## Nb₄GeC₂ (space group Cmcm)
r2SCAN results
width of hyperbolic range: 0.00 eV
mean interband ε2 from 800 to 2500 nm: 47

## Ru2VGe (space group Fm-3m)
r2SCAN results
site moments (Ru): -0.08 μB
site moments (V): 1.04 μB

## C₁₈H₁₄N₂S₄ (space group P2₁/c), -1% equibiaxial strain in (100)
HSE06+D3(BJ) results
remark: doubtful
mean electron mass: 2.51 m_e

## Sc2Ti (space group C2/m)
r2SCAN results
plasma frequency: 1.18 eV
rms Fermi velocity: 1.39 ×10⁵ m/s
resistivity times mean free path: 53.6 ×10⁻¹⁶ Ω m²
lowest plasma frequency: 1.12 eV
highest plasma frequency: 1.25 eV
resistivity times mean free path along best axis: 46.6 ×10⁻¹⁶ Ω m²

## Ca₄BiS₂ (space group Cmcm)
HSE06 results
calculated least direct gap: 0.88 eV
calculated band gap with spin-orbit coupling: 0.57 eV

## W₃MnB₃ (space group Cmcm)
r2SCAN results
calculated band gap: 0.00 eV

## Mg₂Pd₃Zn₄ (space group C2/m)
r2SCAN results
plasma frequency: 6.17 eV
rms Fermi velocity: 8.80 ×10⁵ m/s
resistivity times mean free path: 11.9 ×10⁻¹⁶ Ω m²
lowest plasma frequency: 5.79 eV
highest plasma frequency: 6.49 eV
resistivity times mean free path along best axis: 11.0 ×10⁻¹⁶ Ω m²

## YFe3 (space group R-3m), double counting: fixed, bands: r2scan, kelvin: 600
r2SCAN+DMFT at 600 K with a fixed double counting results
resistivity's change with a tenth of the assumed scattering rate: 5 %
paramagnet's electronic thermal conductivity at 600 K by DMFT: 12.1 W/(m K)